{"formula": "Chevrel-phase Mo3Se4", "xc": "r2SCAN", "isochoric heat capacity CV at T = 50 K [J/(mol K)]": 49.0, "isochoric heat capacity CV at T = 100 K [J/(mol K)]": 109.2, "isochoric heat capacity CV at T = 200 K [J/(mol K)]": 152.6, "isochoric heat capacity CV at T = 298 K [J/(mol K)]": 163.8, "isochoric heat capacity CV at T = 600 K [J/(mol K)]": 172.2, "isochoric heat capacity CV at T = 1000 K [J/(mol K)]": 173.6}
{"formula": "monoclinic Cu2InGaTe2Se2", "sg": "No. 5", "xc": "r²SCAN+rVV10", "isochoric heat capacity CV at T = 50 K [J/(mol K)]": 80.0, "isochoric heat capacity CV at T = 100 K [J/(mol K)]": 144.0, "isochoric heat capacity CV at T = 200 K [J/(mol K)]": 182.4, "isochoric heat capacity CV at T = 298 K [J/(mol K)]": 191.2, "isochoric heat capacity CV at T = 600 K [J/(mol K)]": 197.6, "isochoric heat capacity CV at T = 1000 K [J/(mol K)]": 198.4}
{"formula": "triclinic AgCrF6", "sg": "No. 2", "xc": "r²SCAN+U", "isochoric heat capacity CV at T = 50 K [J/(mol K)]": 37.6, "isochoric heat capacity CV at T = 100 K [J/(mol K)]": 81.6, "isochoric heat capacity CV at T = 200 K [J/(mol K)]": 137.6, "isochoric heat capacity CV at T = 298 K [J/(mol K)]": 164.0, "isochoric heat capacity CV at T = 600 K [J/(mol K)]": 188.8, "isochoric heat capacity CV at T = 1000 K [J/(mol K)]": 195.2}
{"formula": "YNbO4", "sg": "I41/amd", "xc": "r2SCAN", "isochoric heat capacity CV at T = 50 K [J/(mol K)]": 21.0, "isochoric heat capacity CV at T = 100 K [J/(mol K)]": 58.2, "isochoric heat capacity CV at T = 200 K [J/(mol K)]": 96.6, "isochoric heat capacity CV at T = 298 K [J/(mol K)]": 115.2, "isochoric heat capacity CV at T = 600 K [J/(mol K)]": 138.0, "isochoric heat capacity CV at T = 1000 K [J/(mol K)]": 145.2}
{"formula": "orthorhombic MgBeO2", "sg": "No. 33", "xc": "r2SCAN", "isochoric heat capacity CV at T = 50 K [J/(mol K)]": 3.2, "isochoric heat capacity CV at T = 100 K [J/(mol K)]": 14.0, "isochoric heat capacity CV at T = 200 K [J/(mol K)]": 41.6, "isochoric heat capacity CV at T = 298 K [J/(mol K)]": 62.4, "isochoric heat capacity CV at T = 600 K [J/(mol K)]": 87.2, "isochoric heat capacity CV at T = 1000 K [J/(mol K)]": 94.8}
{"formula": "MgNi2O3", "sg": "P-3m1", "xc": "r²SCAN+U", "isochoric heat capacity CV at T = 50 K [J/(mol K)]": 6.6, "isochoric heat capacity CV at T = 100 K [J/(mol K)]": 36.6, "isochoric heat capacity CV at T = 200 K [J/(mol K)]": 90.6, "isochoric heat capacity CV at T = 298 K [J/(mol K)]": 117.0, "isochoric heat capacity CV at T = 600 K [J/(mol K)]": 140.4, "isochoric heat capacity CV at T = 1000 K [J/(mol K)]": 146.4}
{"formula": "monoclinic Sr2PdHfO6", "sg": "No. 14", "xc": "r2SCAN", "isochoric heat capacity CV at T = 50 K [J/(mol K)]": 37, "isochoric heat capacity CV at T = 100 K [J/(mol K)]": 97, "isochoric heat capacity CV at T = 200 K [J/(mol K)]": 167, "isochoric heat capacity CV at T = 298 K [J/(mol K)]": 200, "isochoric heat capacity CV at T = 600 K [J/(mol K)]": 234, "isochoric heat capacity CV at T = 1000 K [J/(mol K)]": 244}
{"formula": "hexagonal CdThMo3O12", "sg": "No. 176", "xc": "r2SCAN", "isochoric heat capacity CV at T = 50 K [J/(mol K)]": 76, "isochoric heat capacity CV at T = 100 K [J/(mol K)]": 168, "isochoric heat capacity CV at T = 200 K [J/(mol K)]": 269, "isochoric heat capacity CV at T = 298 K [J/(mol K)]": 320, "isochoric heat capacity CV at T = 600 K [J/(mol K)]": 386, "isochoric heat capacity CV at T = 1000 K [J/(mol K)]": 410}
{"formula": "monoclinic CuMnInSe3", "sg": "No. 8", "xc": "r²SCAN+rVV10", "isochoric heat capacity CV at T = 50 K [J/(mol K)]": 57.0, "isochoric heat capacity CV at T = 100 K [J/(mol K)]": 103.8, "isochoric heat capacity CV at T = 200 K [J/(mol K)]": 135.0, "isochoric heat capacity CV at T = 298 K [J/(mol K)]": 142.8, "isochoric heat capacity CV at T = 600 K [J/(mol K)]": 147.6, "isochoric heat capacity CV at T = 1000 K [J/(mol K)]": 148.8}
{"formula": "tetragonal CrCoPt2", "sg": "No. 123", "xc": "r2SCAN", "isochoric heat capacity CV at T = 50 K [J/(mol K)]": 27.6, "isochoric heat capacity CV at T = 100 K [J/(mol K)]": 64.4, "isochoric heat capacity CV at T = 200 K [J/(mol K)]": 88.4, "isochoric heat capacity CV at T = 298 K [J/(mol K)]": 94.4, "isochoric heat capacity CV at T = 600 K [J/(mol K)]": 98.4, "isochoric heat capacity CV at T = 1000 K [J/(mol K)]": 99.2}
{"formula": "monoclinic CuNb3O8", "sg": "No. 14", "xc": "r2SCAN", "isochoric heat capacity CV at T = 50 K [J/(mol K)]": 36, "isochoric heat capacity CV at T = 100 K [J/(mol K)]": 97, "isochoric heat capacity CV at T = 200 K [J/(mol K)]": 185, "isochoric heat capacity CV at T = 298 K [J/(mol K)]": 230, "isochoric heat capacity CV at T = 600 K [J/(mol K)]": 277, "isochoric heat capacity CV at T = 1000 K [J/(mol K)]": 290}
{"formula": "monoclinic Mg2Mn3O8", "sg": "No. 12", "xc": "r²SCAN+U", "isochoric heat capacity CV at T = 50 K [J/(mol K)]": 13, "isochoric heat capacity CV at T = 100 K [J/(mol K)]": 60, "isochoric heat capacity CV at T = 200 K [J/(mol K)]": 164, "isochoric heat capacity CV at T = 298 K [J/(mol K)]": 228, "isochoric heat capacity CV at T = 600 K [J/(mol K)]": 294, "isochoric heat capacity CV at T = 1000 K [J/(mol K)]": 313}
{"formula": "trigonal Er2O2S", "sg": "No. 164", "xc": "r2SCAN", "isochoric heat capacity CV at T = 50 K [J/(mol K)]": 20.5, "isochoric heat capacity CV at T = 100 K [J/(mol K)]": 51.0, "isochoric heat capacity CV at T = 200 K [J/(mol K)]": 88.5, "isochoric heat capacity CV at T = 298 K [J/(mol K)]": 104.5, "isochoric heat capacity CV at T = 600 K [J/(mol K)]": 119.0, "isochoric heat capacity CV at T = 1000 K [J/(mol K)]": 122.5}
{"formula": "orthorhombic Ba(OCN)I", "sg": "No. 62", "xc": "r2SCAN", "isochoric heat capacity CV at T = 50 K [J/(mol K)]": 44.5, "isochoric heat capacity CV at T = 100 K [J/(mol K)]": 71.5, "isochoric heat capacity CV at T = 200 K [J/(mol K)]": 89.0, "isochoric heat capacity CV at T = 298 K [J/(mol K)]": 97.5, "isochoric heat capacity CV at T = 600 K [J/(mol K)]": 109.5, "isochoric heat capacity CV at T = 1000 K [J/(mol K)]": 117.0}
{"formula": "orthorhombic MgZnPtO4", "sg": "No. 74", "xc": "r2SCAN", "isochoric heat capacity CV at T = 50 K [J/(mol K)]": 15.4, "isochoric heat capacity CV at T = 100 K [J/(mol K)]": 44.8, "isochoric heat capacity CV at T = 200 K [J/(mol K)]": 96.6, "isochoric heat capacity CV at T = 298 K [J/(mol K)]": 128.1, "isochoric heat capacity CV at T = 600 K [J/(mol K)]": 160.3, "isochoric heat capacity CV at T = 1000 K [J/(mol K)]": 169.4}
{"formula": "C4H8ClLiO2", "sg": "P212121", "xc": "r²SCAN+rVV10", "isochoric heat capacity CV at T = 50 K [J/(mol K)]": 38, "isochoric heat capacity CV at T = 100 K [J/(mol K)]": 70, "isochoric heat capacity CV at T = 200 K [J/(mol K)]": 112, "isochoric heat capacity CV at T = 298 K [J/(mol K)]": 147, "isochoric heat capacity CV at T = 600 K [J/(mol K)]": 240, "isochoric heat capacity CV at T = 1000 K [J/(mol K)]": 306}